| crystal | space group | system | method | remark | result | experimental value |
|---|---|---|---|---|---|---|
| Y3CuSnS7 | P6_3 | - | r²SCAN | - | energy above the ground-state hull 15 meV/atom; cohesive energy Ec 5.01 eV atom⁻¹; crystallographic density Dx 4.35 g cm⁻³; ΔHf (incl. SOC) -1.661 eV atom⁻¹ | density 4.468 g/cm³ (hexagonal, calculated from X-ray cell) |
| Ba17Ca12 | I-43m | - | r²SCAN | - | logarithmic derivative of the magnetic moment with respect to volume 0.08; incompressibility K 10.7 GPa | - |
| CsNaHfSe3 | Cmcm | - | r2SCAN+rVV10 | - | energy separation between the two highest valence bands 0.10 eV | - |
| ordered Hf0.875Zr0.125O2(101) | I-4m2 | terminated by 2 O, with 2 O and 4 Hf beneath, from the bulk band edges | r²SCAN | - | surface ionization energy 7.59 eV | - |
| ordered CaZn0.5Cd0.5P | P2/m | (2+2) SL | PET-OMat-S (machine-learned potential) | - | compression modulus 52 GPa | - |
| RhPoBr | C2/m | 2D form, 3 ML | r2SCAN+rVV10 | - | surface ionization energy 5.03 eV | - |
| melt-quenched amorphous hafnium-silicon-nitrogen-oxygen (18.2 at.% Hf, 18.2 at.% Si, 18.2 at.% N and 45.5 at.% O) | - | oxygen vacancy, arithmetic mean over sites | HSE | this method missed its lab check in oxides; a learned potential made the glass | vertical (Franck–Condon) +1 → +2 transition level above the VBM 0.93 eV; vertical charge transition level below the CBM, charge +1 to +2 3.46 eV; vertical (Franck–Condon) +1 → 0 transition level above the VBM 3.75 eV; vertical charge transition level below the CBM, charge +1 to 0 0.68 eV; vertical (Franck–Condon) 0 → +1 transition level above the VBM 0.51 eV; vertical charge transition level below the CBM, charge 0 to +1 3.84 eV | - |
| Sc2AlB6 | Pbam | - | r²SCAN | - | crystallographic density Dx 3.53 g cm⁻³; formation energy with respect to competing phases -35 meV/atom; cohesive energy Ec 6.11 eV atom⁻¹; D(EF) 0.16 per eV per atom | - |
| AgCl (silver monochloride) | R3m | neutral chlorine vacancy (site 2 of 3), periodic cell with 24 atoms | LDA | - | calculated largest gap near EF 1.568 eV; calculated E_gap (HOMO-LUMO) 0.000 eV | undoped AgCl (Fm-3m): band gap 3.25 eV |
| Ag2CoAlF7 | P-1 | - | r2SCAN+U | - | wavenumber shift per unit pressure of the highest-lying mode 7.6 cm-1/GPa; mode Grüneisen parameter γ of the highest optical phonon 0.96; B0 78 GPa | - |
| Fr3YLu2S6 | C2/m | - | optB88-vdW | - | calculated minimum direct band gap 2.364 eV | - |
| ZnIn2SnSb4 | I-42m | - | r2SCAN+rVV10 | - | electron DOS effective mass 0.014 m_0; electron effective density of states (Nc) at 300 K 4.3e+16 per cm³; energy difference between the first and second conduction bands 1.06 eV; hole effective mass mp* 0.30 m_0; density-of-states mass md* for holes 0.81 m_0; effective density of states in the valence band at 300 K 1.8e+19 per cm³ | - |
| Na3MnTi2Te6 | C2/m | - | r2SCAN+rVV10 | - | Bader partial charge averaged over Na sites 0.84 e; Bader partial charge averaged over Mn sites 1.02 e; Bader partial charge averaged over Ti sites 1.52 e; Bader partial charge averaged over Te sites -1.10 e | - |
| C10H13Br2N | Fdd2 | - | r2SCAN+rVV10 | - | unsigned quadrupole coupling constant (QCC) of Br 523 MHz; highest nuclear quadrupole resonance frequency of bromine 262 MHz | - |
| cation-ordered orthorhombic zinc titanium nitride | - | 300 K | r²SCAN | - | lattice thermal conductivity along the a axis 25 W/(m K); κL,b 25 W/(m K); κ_lat (c axis) 25 W/(m K) | - |
| CdCN3H6I3 | Cc | - | r2SCAN+rVV10 | - | minimum nitrogen–hydrogen bond distance d_min 1.01 angstrom; minimum carbon–nitrogen bond distance d_min 1.33 angstrom; minimum hydrogen–iodine bond distance d_min 2.75 angstrom; minimum cadmium–iodine bond distance d_min 2.77 angstrom | - |